Within PBEsol, monoclinic Na2LaYSe4 (space group P2/m, No. 10) (remark: doubtful) is found to have an average electron effective mass of 0.52 m_0. C_N in orthorhombic Mg2VN3 (space group Cmc2_1, No. 36) (4a site (0, 0.36, 0.13), most favorable growth conditions for the defect) was studied in r²SCAN with HSE06 band edges, where its energy of formation for net charge +2 with the electron chemical potential at the VBM equals 1.02 eV, its energy of formation for net charge 0 with the electron chemical potential at the VBM equals 2.36 eV and its energy of formation for net charge -1 with the electron chemical potential at the VBM equals 3.70 eV. γ-SeO2 (space group Pmc21) was studied in r²SCAN+rVV10, where its electron effective mass m_n* (density of states) equals 2.1 m_0, its conduction band effective density of states N_c at 300 K equals 7.6e+19 cm⁻³, its energy offset of the second conduction band from the first equals 0.00 eV, its hole mass equals 4.4 m_0, its density-of-states mass m_d* for holes equals 5.5 m_0 and its effective DOS N_v (T = 300 K) equals 3.2e+20 cm⁻³. 2H-LiTaS2 (space group P6_3/mmc, No. 194) was studied in HSE06, where its calculated lowest direct bandgap equals 2.13 eV, its calculated band gap including spin-orbit coupling equals 1.12 eV and its calculated minimum direct band gap with spin-orbit coupling equals 2.03 eV. Ru2Sb3 (space group R-3c) (on the lattice of Fe2Sb3) was studied in v2-sregTM, where its mean density of states in a window of roughly ±0.2 eV centred on E_F equals 0.552 states/eV per atom. V6WRu (space group Amm2) was studied in r2SCAN, where its V 3d contribution to N(E_F) in states per eV per V atom equals 1.06, its W 5d contribution to N(E_F) in states per eV per W atom equals 0.44 and its Ru 4d contribution to N(E_F) in states per eV per Ru atom equals 0.31. cordylite-(Ce) NaBaCe2(CO3)4F was studied in r²SCAN+U, where its square root of the per-axis mean-square displacement (MSD) of Na at 298 K equals 0.143 angstrom, its square root of the per-axis mean-square displacement (MSD) of Ba at 298 K equals 0.098 angstrom, its square root of the per-axis mean-square displacement (MSD) of Ce at 298 K equals 0.078 angstrom, its square root of the per-axis mean-square displacement (MSD) of C at 298 K equals 0.087 angstrom, its square root of the per-axis mean-square displacement (MSD) of O at 298 K equals 0.114 angstrom and its square root of the per-axis mean-square displacement (MSD) of F at 298 K equals 0.207 angstrom. Within r2SCAN, tetragonal BaNiZn2Ga (space group P4/mmm, No. 123) is found to have an enthalpy of formation of -0.28 eV/atom. orthorhombic ZnPd2PtO6 (space group Cmmm, No. 65) (T = 300 K) was studied in r2SCAN, where its lattice contribution to the thermal conductivity along a within one grain of size 100 nm equals 8.2 W/m-K, its lattice contribution to the thermal conductivity along b within one grain of size 100 nm equals 7.8 W/m-K and its lattice thermal conductivity along the c axis within a single 100 nm grain equals 12 W/m-K. La2Ag2Sn3 (space group Cmcm) was studied in r2SCAN, where its La 5d contribution to N(E_F) in states per eV per La atom equals 0.41, its La 4f contribution to N(E_F) in states per eV per La atom equals 0.089, its Ag 4d contribution to N(E_F) in states per eV per Ag atom equals 0.035, its Sn 5s contribution to N(E_F) in states per eV per Sn atom equals 0.017 and its Sn 5p contribution to N(E_F) in states per eV per Sn atom equals 0.19. rhombohedral Mg2Ni3Cu (space group R-3m, No. 166) was studied in r2SCAN, where its enthalpy of formation equals -0.14 eV/atom. orthorhombic LaYPdPt (space group Amm2, No. 38) was studied in r2SCAN, where its second-order elastic constant C11 equals 120 GPa, its second-order elastic constant C12 equals 75.0 GPa, its second-order elastic constant C13 equals 83.5 GPa, its second-order elastic constant C22 equals 112 GPa, its second-order elastic constant C23 equals 61.2 GPa and its second-order elastic constant C33 equals 131 GPa. orthorhombic CaYPd2Si4 (space group Amm2, No. 38) was studied in r2SCAN, where its mean Ca Bader volume equals 13.2 Å³, its mean Y Bader volume equals 15.5 Å³, its mean Pd Bader volume equals 21.5 Å³ and its mean Si Bader volume equals 18.5 Å³. hexagonal SrMgAl4(10-10) (space group P6/mmm, No. 191) (12.0 Å thin film) was studied in PET-OMat-S (machine-learned potential), where its E_surf equals 0.87 J m-2. Within r²SCAN+U+rVV10, monoclinic Mn3In2F8 (space group C2/m, No. 12) is found to have a Néel temperature T_N of 7.2 K, a T_MFA of 21 K, a Curie–Weiss θ of 14 K, a magnon bandwidth W of 3.7 meV and a maximum spin wave speed c_max of 0.27 km/s. The (10-1) surface of monoclinic strontium metaniobate (SrNb2O6) (space group C2/m, No. 12) (outermost layer O, subsurface O and Nb, from the bulk band edges) was studied in r2SCAN, where its E_vac − E_VBM equals 7.39 eV. cubic YScInAl(110) (space group F-43m, No. 216) (7.5 Å thin film) was studied in r²SCAN+SOC, where its work function Φ equals 3.85 eV. cubic Ca3PdN (space group Pm-3m, No. 221) was studied in r2SCAN, where its ħω_p equals 3.69 eV, its rms electron group velocity at E_F equals 4.89 ×10⁵ m/s and its resistivity–mean free path product (ρλ) equals 20.0 ×10⁻¹⁶ Ω m². Within r²SCAN+rVV10, L12 ZrPt3 (space group Pm-3m, No. 221) (under biaxial strain of +0.75% in the (001) plane) is found to have a calculated bandgap of 0.00 eV. Within r²SCAN+U, Na6PuO6 (space group R-3) is found to have a magnetisation μ_0M of 0.13 T. monoclinic BaMgCoN2 (space group C2/m, No. 12) (temperature: 300, mass of: Mg, mass: 63.0) was studied in Boltzmann equation in r²SCAN, with Mg's mass set to 63, where its mean phonon Γ/ω at 300 K (r2SCAN BTE, atomic mass of one species altered) equals 2.51 %, its off-diagonal share of the phonon thermal conductivity at 300 K from r2SCAN Boltzmann transport with one atomic species assigned a different mass equals 2.84 %, its four-phonon contribution to the total scattering rate of heat-carrying phonons at 300 K with one element's mass modified (BTE, r2SCAN) equals 5.2 % and its Λ_50 at 300 K (phonon BTE, r2SCAN, mass of one element changed) equals 46.2 nm. Within r²SCAN with HSE06 band edges, vanadium on the Sc site in zircon-type scandium orthovanadate (remark: further charges may be stable) is found to have a double donor level (2+/+) above E_v of 1.54 eV, a double donor level (2+/+) below E_c of 2.62 eV, a donor level (+/0) above E_v of 2.25 eV and a donor level (+/0) below E_c of 1.91 eV. Within r2SCAN, hexagonal triniobium aluminide (Nb3Al) (space group P6_3/mmc, No. 194) is found to have a magnetization M of 0.00 μB/atom. tetragonal Mg2Ni2RhZn5 (space group P4/mbm, No. 127) was studied in r2SCAN, where its absolute value of eQV_zz/h at the nickel nucleus equals 5.09 MHz, its highest pure quadrupole resonance frequency of nickel equals 2.60 MHz, its electric field gradient V_zz at Rh equals 1.28 ×10²¹ V/m² and its EFG asymmetry (Rh) equals 0.00.